Q: What does PBEsol+DMFT give for Al3 Co2 [P-3m1, trigonal]?
A: The electronic specific heat coefficient C_el/T is 13.785 mJ/(mol K²).

Task: estimate the r²SCAN result for RuAu5Zn6 [Cmmm].
Answer: formation energy relative to the convex hull 38 meV per atom, cohesion energy 2.86 eV per atom, N(E_F) 0.34 per eV per atom, band value of the electronic specific heat coefficient 9.5 mJ/(mol K²), theoretical density 13.44 g cm⁻³ and ΔE_f with SOC -0.186 eV per atom

Q: What does r²SCAN give for Li3Zn2SbO6 [C2/m]?
A: The vibrational contribution to the entropy at 100 K is 49 J/(mol K), the vibrational contribution to the entropy at 200 K is 145 J/(mol K), the vibrational contribution to the entropy at 298 K is 230 J/(mol K), the vibrational contribution to the entropy at 600 K is 414 J/(mol K) and the vibrational contribution to the entropy at 1000 K is 560 J/(mol K).

Q: What does r2SCAN+U give for Cr1 F2 Mg1 O8 P2 V1 [P-1, triclinic]?
A: The vibrational contribution to the entropy at 50 K is 10 J/(mol K), the vibrational contribution to the entropy at 100 K is 46 J/(mol K), the vibrational contribution to the entropy at 200 K is 141 J/(mol K), the vibrational contribution to the entropy at 298 K is 230 J/(mol K), the vibrational contribution to the entropy at 600 K is 434 J/(mol K) and the vibrational contribution to the entropy at 1000 K is 609 J/(mol K).

Q: What does r²SCAN give for Al5 Co1 Zr1 [P4/mmm, tetragonal]?
A: The formation energy relative to the convex hull is 0.0 meV per atom, the cohesion energy is 4.55 eV per atom, the N(E_F) is 0.29 per eV per atom, the band value of the electronic specific heat coefficient is 4.69 mJ/(mol K²) and the theoretical density is 4.24 g cm⁻³.

Task: estimate the r²SCAN result for Au1 Ru4 Zr5 [P4/mmm, tetragonal].
Answer: formation energy relative to the convex hull 30 meV per atom, cohesion energy 6.37 eV per atom, N(E_F) 0.41 per eV per atom, band value of the electronic specific heat coefficient 9.8 mJ/(mol K²), theoretical density 9.83 g cm⁻³ and ΔE_f with SOC -0.672 eV per atom

Q: What does r²SCAN give for Rh2CrGa [Fm-3m]?
A: The formation energy relative to the convex hull is 0.0 meV per atom, the cohesion energy is 4.79 eV per atom, the N(E_F) is 0.96 per eV per atom, the band value of the electronic specific heat coefficient is 9.04 mJ/(mol K²) and the theoretical density is 9.98 g cm⁻³.

Task: estimate the r²SCAN result for As4 Ca2 Ti1 Zr1 [P2/m, monoclinic].
Answer: formation energy relative to the convex hull 13 meV per atom, cohesion energy 4.54 eV per atom, N(E_F) 0.17 per eV per atom, band value of the electronic specific heat coefficient 3.12 mJ/(mol K²) and theoretical density 4.86 g cm⁻³

Task: estimate the r²SCAN result for Ba2 Cu3 Mg1 Sn4 [P-4m2, tetragonal].
Answer: formation energy relative to the convex hull 69 meV per atom, cohesion energy 3.44 eV per atom, N(E_F) 0.43 per eV per atom, band value of the electronic specific heat coefficient 10.2 mJ/(mol K²), theoretical density 6.48 g cm⁻³ and ΔE_f with SOC -0.390 eV per atom

Task: estimate the r²SCAN result for Cu2As [P4/nmm].
Answer: vibrational contribution to the entropy at 50 K 15.0 J/(mol K), vibrational contribution to the entropy at 100 K 44.4 J/(mol K), vibrational contribution to the entropy at 200 K 87.9 J/(mol K), vibrational contribution to the entropy at 298 K 116.1 J/(mol K), vibrational contribution to the entropy at 600 K 167.4 J/(mol K) and vibrational contribution to the entropy at 1000 K 205.2 J/(mol K)

Task: estimate the PBEsol+DMFT result for Ir3 Ni1 [Pmmm, orthorhombic].
Answer: electronic specific heat coefficient C_el/T 11.540 mJ/(mol K²)

Q: What does r²SCAN give for Au2 Ba2 P1 Sn1 [P-6m2, hexagonal]?
A: The formation energy relative to the convex hull is 43 meV per atom, the cohesion energy is 3.81 eV per atom, the N(E_F) is 0.49 per eV per atom, the band value of the electronic specific heat coefficient is 6.96 mJ/(mol K²), the theoretical density is 7.79 g cm⁻³ and the ΔE_f with SOC is -0.886 eV per atom.

Task: estimate the r²SCAN result for Ce5 N6 Zr1 [C2/m, monoclinic].
Answer: formation energy relative to the convex hull 16 meV per atom, cohesion energy 6.26 eV per atom, N(E_F) 0.87 per eV per atom, band value of the electronic specific heat coefficient 24.5 mJ/(mol K²) and theoretical density 7.83 g cm⁻³

Q: What does r²SCAN give for As1 La1 P4 [P21/m, monoclinic]?
A: The heat capacity at constant volume (50 K) is 35.4 J/(mol K), the heat capacity at constant volume (100 K) is 73.2 J/(mol K), the heat capacity at constant volume (200 K) is 114.0 J/(mol K), the heat capacity at constant volume (298 K) is 130.8 J/(mol K), the heat capacity at constant volume (600 K) is 144.6 J/(mol K) and the heat capacity at constant volume (1000 K) is 147.6 J/(mol K).

Q: What does r²SCAN give for Fe2 Mg3 Y4 [P2/m, monoclinic]?
A: The formation energy relative to the convex hull is 77 meV per atom, the cohesion energy is 3.44 eV per atom, the N(E_F) is 0.75 per eV per atom, the band value of the electronic specific heat coefficient is 16.02 mJ/(mol K²) and the theoretical density is 4.03 g cm⁻³.

Task: estimate the r²SCAN result for O7 P1 V1 Zn2 [Cm, monoclinic].
Answer: heat capacity at constant volume (50 K) 36 J/(mol K), heat capacity at constant volume (100 K) 87 J/(mol K), heat capacity at constant volume (200 K) 154 J/(mol K), heat capacity at constant volume (298 K) 194 J/(mol K), heat capacity at constant volume (600 K) 244 J/(mol K) and heat capacity at constant volume (1000 K) 262 J/(mol K)

Q: What does PBEsol+DMFT give for the (101) surface of YV2Al4 [I4/mmm] (4.1 Å film)?
A: The electronic specific heat coefficient C_el/T is 47.593 mJ/(mol K²).

Q: What does r²SCAN give for Sr2InAl3 [Cm]?
A: The formation energy relative to the convex hull is 9 meV per atom, the cohesion energy is 3.17 eV per atom, the N(E_F) is 0.20 per eV per atom, the band value of the electronic specific heat coefficient is 2.88 mJ/(mol K²) and the theoretical density is 3.91 g cm⁻³.

Task: estimate the PBEsol+DMFT result for Co5 Mo1 [Cmmm, orthorhombic].
Answer: electronic specific heat coefficient C_el/T 49.800 mJ/(mol K²)

In the lab, Fe2 Mg1 O4 (α, Fd-3m) shows a heat capacity of 144 J/(mol K) (298 K).
Task: estimate the a learned potential, harmonic, at constant volume, without any electrons' part, on a structure that the potential relaxed and DFT didn't result for Fe2 Mg1 O4 [Cmcm, orthorhombic].
Answer: constant-volume heat capacity C_V at 298 K (MLIP, harmonic approximation) 133.7 J/(mol K)

Task: estimate the r²SCAN result for Ca2 Ge4 Mg1 Ni3 [P-4m2, tetragonal].
Answer: formation energy relative to the convex hull 70 meV per atom, cohesion energy 4.01 eV per atom, N(E_F) 0.47 per eV per atom, band value of the electronic specific heat coefficient 11.1 mJ/(mol K²) and theoretical density 5.49 g cm⁻³

Q: What does r2SCAN, quasi-harmonic to first order, at constant pressure, with the electrons' part, if any give for ZnRh2O4 spinel?
A: The heat capacity at constant pressure at 300 K (r2SCAN) is 130.9 J/(mol K).

Q: What does r2SCAN, harmonic, at constant volume give for Nb2ReB2 [P4/mbm]?
A: The lattice specific heat at 298 K in the harmonic approximation (r2SCAN) is 98.0 J/(mol K).

Q: What does r²SCAN give for Mo5 Nb6 Ti1 [Cmmm, orthorhombic]?
A: The formation energy relative to the convex hull is 18 meV per atom, the cohesion energy is 6.05 eV per atom, the N(E_F) is 0.91 per eV per atom, the band value of the electronic specific heat coefficient is 25.8 mJ/(mol K²) and the theoretical density is 8.95 g cm⁻³.

Task: estimate the r2SCAN+rVV10 result for Bi1 K3 Te3 [P213, cubic].
Answer: vibrational contribution to the entropy at 50 K 77.0 J/(mol K), vibrational contribution to the entropy at 100 K 166.6 J/(mol K), vibrational contribution to the entropy at 200 K 277.9 J/(mol K), vibrational contribution to the entropy at 298 K 345.8 J/(mol K), vibrational contribution to the entropy at 600 K 466.9 J/(mol K) and vibrational contribution to the entropy at 1000 K 555.8 J/(mol K)

Q: What does r²SCAN give for Au14 Cu1 Pd1 [P4/mmm, tetragonal]?
A: The formation energy relative to the convex hull is 6 meV per atom, the cohesion energy is 3.52 eV per atom, the N(E_F) is 0.28 per eV per atom, the band value of the electronic specific heat coefficient is 10.4 mJ/(mol K²), the theoretical density is 17.83 g cm⁻³ and the ΔE_f with SOC is -0.030 eV per atom.

Task: estimate the PBEsol+DMFT result for O6 Pb2 Ru1 Ta1 [P4/mmm, tetragonal] (under an applied pressure of 10 GPa).
Answer: electronic specific heat coefficient C_el/T 21.80 mJ/(mol K²)

Task: estimate the PBEsol+DMFT result for Mo2 Ru1 Ti1 [F-43m, cubic] (under an applied pressure of 9 GPa).
Answer: electronic specific heat coefficient C_el/T 5.200 mJ/(mol K²)

Task: estimate the r²SCAN result for Ge5 La5 Pt2 [C2/m, monoclinic].
Answer: formation energy relative to the convex hull 83 meV per atom, cohesion energy 5.20 eV per atom, N(E_F) 0.42 per eV per atom, band value of the electronic specific heat coefficient 11.9 mJ/(mol K²), theoretical density 7.88 g cm⁻³ and ΔE_f with SOC -0.994 eV per atom

In the lab, Pd1 Si1 (Pnma) shows a linear thermal expansion coefficient of 16 10⁻⁶/K.
Q: What does PBEsol give for Pd1 Si1 [P4/nmm, tetragonal]?
A: The lowest zone-centre optic mode frequency (negative when imaginary) is 135.9 cm-1, the isotropically averaged linear thermal expansion coefficient (TEC) at 300 K is 10.70 ppm/°C, the CTE perpendicular to c at 300 K is 9.932 ppm/°C, the linear thermal expansion coefficient parallel to the c axis at 300 K is 12.22 ppm/°C, the macroscopic Grüneisen parameter at 300 K is 2.036 and the C_p at 300 K is 46.70 J/(mol K).

Experimentally, VC0.5 (alloy, orthorhombic, Pbcn) has a Sommerfeld coefficient of 2.27 mJ/(mol K²).
Task: estimate the r2SCAN with the coupling to phonons result for C1 V2 [P-3m1, trigonal].
Answer: Sommerfeld coefficient γ (r2SCAN, SOC-corrected where applicable) 2.69 mJ/(mol K²)

Q: What does r²SCAN give for Au3 O2 Rb9 [P-3m1, trigonal]?
A: The formation energy relative to the convex hull is 25 meV per atom, the cohesion energy is 2.20 eV per atom, the N(E_F) is 0.38 per eV per atom, the band value of the electronic specific heat coefficient is 12.5 mJ/(mol K²), the theoretical density is 4.46 g cm⁻³ and the ΔE_f with SOC is -0.560 eV per atom.